| Formula | Symmetry | System | Functional | Occupied surface-state energy referenced to the valence band top [eV] | Half the trace of the surface stress tensor (tensile positive) [N/m] |
|---|---|---|---|---|---|
| spinel nickel germanate (100) surface | - | top layer half a layer of Ni2O4, then Ge | r²SCAN+U | 0.55 | -0.5 |
| Ba2ZrF8 | Pnma | (011) surface, ending in F over Ba, F, F and 2 F | r2SCAN | 0.14 | -0.1 |